compound; space group; functional; result
Pb4SSe3; Pmm2; rev-vdW-DF2; "volume of the conventional unit cell 229.3 Å³; number of atoms in the cell 8"
K6TaNbO16; C2; MACE-MPA-0 (machine-learned potential); "cell volume 786.9 Å³; number of formula units Z 2"
Ca2Pd7GaP3; I-4m2; r²SCAN; "unit cell volume 436.0 Å³; number of formula units Z 2"
Sc5Ni3; P4/mmm; HSE06; "volume of the unit cell 146.6 Å³; number of formula units Z 1; volume per atom 18.33 Å³"
Ge3Si; P-4m2; r²SCAN+rVV10; "volume of the conventional unit cell 87.40 Å³; number of formula units Z 1"
ScGa2AlO6; Cm; PBEsol; "unit-cell volume 215.6 Å³; number of formula units Z 2; volume per atom 10.78 Å³"
Lu2InS; R-3m; PET-OMat-S (machine-learned potential); unit-cell volume (hexagonal axes, 12 atoms) 280.0 Å³
Sc2Nb2O7; C2/m; SOGGA; unit cell volume (Z = 2) 297.3 Å³